{"compound": "orthorhombic AsCa3N", "system": "carbon-for-arsenic substitution", "method": "r2SCAN with HSE06 band edges", "free-to-bound emission linewidth at 300 K (electron capture in charge state 0) [eV]": 0.37}
{"compound": "tetragonal Cu2S4SiSr", "space_group": "I-42m, no. 121", "system": "(100) surface plane, terminated by 2 S, with SrCu2Si beneath, from the bulk band edges", "method": "r2SCAN", "valence band maximum below the vacuum level [eV]": 4.93}
{"compound": "tetragonal CrRh2Si", "space_group": "I4/mmm, no. 139", "method": "r2SCAN", "elastic constant C11 [GPa]": 287, "elastic constant C12 [GPa]": 212, "elastic constant C13 [GPa]": 186, "elastic constant C33 [GPa]": 351, "elastic constant C44 [GPa]": 129, "elastic constant C66 [GPa]": 167}
{"compound": "trigonal F6InKNi", "space_group": "P-31c, no. 163", "method": "HSE06", "largest absolute integrated magnetization in any Ni atomic sphere [Bohr magnetons]": 1.76}
{"compound": "monoclinic CoO4PdSr2", "space_group": "P2/m, no. 10", "method": "r2SCAN+U", "magnetic moment [Bohr magnetons per atom]": 0.00}
{"compound": "Na2(BF4)F", "space_group": "I41/amd", "method": "r2SCAN", "electron density-of-states effective mass [m_e]": 0.65, "effective density of states in the conduction band at 300 K [cm⁻³]": 1.3e+19, "ΔE to next CB [eV]": 2.95, "m*_DOS,h [m_e]": 48, "effective valence band density of states (300 K) [cm⁻³]": 8.4e+21, "energy offset between the first and second valence bands [eV]": 0.00}
{"compound": "monoclinic CF2OS", "space_group": "P21/c, no. 14", "system": "-2.25% (010) biaxial strain, out-of-plane dimension fixed", "method": "r2SCANh", "calculated band gap [eV]": 4.63}
{"compound": "rhombohedral Ga2HgI2", "space_group": "R-3m, no. 166", "method": "r2SCAN+rVV10 shifted to the HSE06 gap", "calculated excess of the optical onset over the energy gap [eV]": 1.20, "direct absorption onset at α = 10 μm⁻¹ [eV]": 1.85, "α_dir(589 nm) [per μm]": 30, "theoretical maximum power conversion efficiency of a 0.5 μm thick solar cell from direct absorption [%]": 5.3}
{"compound": "orthorhombic GeN4SnZn2", "space_group": "Pmn21, no. 31", "method": "r2SCAN", "a-axis hole effective mass [m_e]": 0.38, "c-axis hole effective mass [m_e]": 2.6, "hole effective mass along b [m_e]": 2.9}
{"compound": "SrAu2Zn2", "space_group": "I4/mmm", "method": "r2SCAN", "average QTAIM atomic volume of Sr [Å3]": 19.0, "average QTAIM atomic volume of Au [Å3]": 28.0, "average QTAIM atomic volume of Zn [Å3]": 15.8}
{"compound": "monoclinic CaHfO7Si2", "space_group": "C2, no. 5", "system": "300 K", "method": "r2SCAN", "κ_L along a in a single 100 nm grain [W/m-K]": 2.4, "κ_L along b in a single 100 nm grain [W/m-K]": 1.9, "c-axis κ_ph within one 100 nm crystallite [W/m-K]": 2.8}
{"compound": "itsiite (B2Ba2CaO14Si4)", "method": "r2SCAN", "remark": "signs depend on the cell's orientation", "ionic contribution to the Pockels coefficient r41 [pm/V]": 0.30, "ionic contribution to the Pockels coefficient r63 [pm/V]": 0.04}
{"compound": "monoclinic Ni2O9V4", "space_group": "Cc, no. 9", "method": "r2SCAN+U", "shear modulus [GPa]": 88.7, "Young's modulus of elasticity [GPa]": 233, "Poisson coefficient": 0.32, "calculated density [g/cm3]": 5.22, "inverse volume compressibility [GPa]": 211, "Ranganathan–Ostoja-Starzewski anisotropy index": 0.01}
{"compound": "amorphous HfSiO4", "system": "carbon-for-silicon substitution, average over sites", "method": "HSE06", "remark": "this method failed its lab check; a learned potential made the glass; the carrier often lies away from the defect", "charge-state transition level (1+/0) referenced to the VBM [eV]": 0.78, "charge-state transition level (1+/0) under the CBM [eV]": 5.16, "charge-state transition level (0/1−) referenced to the VBM [eV]": 5.03, "charge-state transition level (0/1−) under the CBM [eV]": 0.91, "charge-state transition level (1−/2−) referenced to the VBM [eV]": 3.98, "charge-state transition level (1−/2−) under the CBM [eV]": 1.96}
{"compound": "tetragonal InIr3", "space_group": "I4/mmm, no. 139", "method": "r2SCAN", "density of states within about 0.2 eV of the Fermi energy [states/eV per atom]": 0.529, "avg. Fermi velocity v_F [10⁵ m/s]": 2.907, "free-carrier plasma energy averaged over all directions [eV]": 2.857, "in-plane Drude plasma frequency [eV]": 3.016, "c-axis Drude plasma frequency [eV]": 2.511, "orientationally averaged ρλ figure of merit [10⁻¹⁶ Ω m²]": 21.44}
{"compound": "tetragonal Cu2NiSe4W", "space_group": "P-42m, no. 111", "system": "temperature: 300", "method": "Boltzmann equation in PET-MAD, on a structure that the potential relaxed and DFT didn't", "ratio of coherences' conductivity κ_C to total lattice thermal conductivity at 300 K (Boltzmann equation, machine-learned force field) [%]": 1.19, "relative weight of the four-phonon channel in the scattering of phonons that carry heat, from MLIP-based Boltzmann transport at 300 K [%]": 7.9, "phonon mean-free-path at a normalised accumulated thermal conductivity of 0.5 at 300 K (Peierls–Boltzmann equation, ML interatomic potential) [nm]": 119.1, "MLIP lattice thermal conductivity in the a direction at 300 K from the phonon BTE [W/m-K]": 6.06, "BTE-calculated LTC along the b axis at 300 K using a machine-learning force field (MLFF) [W/m-K]": 6.06, "c-axis phonon thermal conductivity κ_ph at T = 300 K (Boltzmann transport equation, MLFF) [W/m-K]": 5.84}
{"compound": "monoclinic C11H18O3S2", "space_group": "C2, no. 5", "method": "r2SCAN+rVV10", "number of electrons in occupied 3p states per S atom": 4.1, "centroid of the occupied S 3p PDOS (E_VBM = 0) [eV]": -2.16}
{"compound": "ScAuSb2", "space_group": "Cm", "method": "r2SCAN", "EFG V_zz (Sc) [×10²¹ V/m²]": -0.76, "η of the EFG at Sc": 0.04, "modulus of the scandium nuclear quadrupole coupling e²Qq/h [MHz]": 4.05, "highest NQR transition frequency for Sc [MHz]": 0.867}
{"compound": "tetragonal BaMnNd2S5", "space_group": "I4/mcm, no. 140", "method": "r2SCAN", "centroid of the occupied S 3p PDOS (E_VBM = 0) [eV]": -2.43}
{"compound": "monoclinic AgBi2In8", "space_group": "C2/m, no. 12", "method": "r2SCAN", "volume-specific absorption cross-section σ_abs/V of a small sphere in H₂O (400–700 nm) [μm²/μm³]": 7.3, "volume-specific absorption cross-section σ_abs/V of a small sphere in H₂O (700–1350 nm) [μm²/μm³]": 2.0}
{"compound": "cubic AgRh4Y", "space_group": "F-43m, no. 216", "method": "r2SCAN", "CIELAB lightness L*": 83, "CIELAB a*": -1, "yellowness (b*)": 5, "C*_ab": 5}
{"compound": "rhombohedral OV", "space_group": "R-3m, no. 166", "system": "C2/m starting geometry", "method": "N12", "ΔH_f [eV/atom]": -1.68, "measured": "OV (Fm-3m): formation enthalpy -100 kcal/mol (298 K)"}
{"compound": "tetragonal LaMg2Pt2", "space_group": "P4/mmm, no. 123", "method": "vdW-DF3-opt2", "lowest optical phonon frequency at Γ (imaginary shown as negative) [cm-1]": 67.49}
{"compound": "monoclinic SrTeO3·H2O", "space_group": "P21/c, no. 14", "method": "r2SCAN+rVV10", "energy above the hull (EAH) [meV atom⁻¹]": 0.0, "E_coh [eV/atom]": 4.34, "calculated density [g/cm3]": 4.33, "ΔH_f (incl. SOC) [eV/atom]": -1.765}
{"compound": "Cu2BeSiTe4", "space_group": "I-42m", "method": "r2SCAN+rVV10", "bulk-to-shear modulus ratio": 1.96, "speed of sound (longitudinal) [km/s]": 4.29, "S-wave velocity V_S [km/s]": 2.36, "mean sound speed [km/s]": 2.63, "T_Debye [K]": 269, "glass limit of κ_lat [W/m-K]": 0.59}
{"compound": "hexagonal Sb3Ti5Zn", "space_group": "P63/mcm, no. 193", "method": "r2SCAN", "average QTAIM atomic volume of Ti [Å3]": 11.9, "average QTAIM atomic volume of Zn [Å3]": 17.4, "average QTAIM atomic volume of Sb [Å3]": 27.5}
{"compound": "KTi(CN2)2", "space_group": "P-3m1", "method": "r2SCAN", "cell volume per atom [A^3/atom]": 13.0}
{"compound": "tetragonal AgIn3Sb2Te2", "space_group": "P-4m2, no. 115", "method": "r2SCAN+rVV10", "cell volume per atom [A^3/atom]": 34.1}
{"compound": "triclinic (C2H6)(CH4)(HCl)2(PClF2)", "space_group": "P1, no. 1", "system": "gap: G0W0", "method": "the Bethe-Salpeter equation (on r2SCAN's bands, from G0W0's gap)", "calculated optical gap (first bright exciton, based on the G₀W₀ band gap) [eV]": 6.72}
{"compound": "scheelite-type CaMoO4", "space_group": "I41/a, no. 88", "system": "+2% (001) biaxial strain, out-of-plane dimension fixed", "method": "r2SCAN", "⟨d_NN⟩ [angstrom]": 1.893, "minimum distance from Ca to its nearest neighbors [angstrom]": 2.458, "maximum distance from Ca to its first-shell neighbors [angstrom]": 2.537}
{"compound": "Ge2P2S6", "space_group": "P21/c", "method": "r2SCAN", "energy above the hull (EAH) [meV atom⁻¹]": 46, "E_coh [eV/atom]": 3.50, "calculated density [g/cm3]": 2.87}
{"compound": "trigonal As4Be4MgSr", "space_group": "P-3m1, no. 164", "method": "HSE06", "calculated direct gap E_g^dir [eV]": 1.71, "calculated band gap including spin-orbit coupling [eV]": 0.86}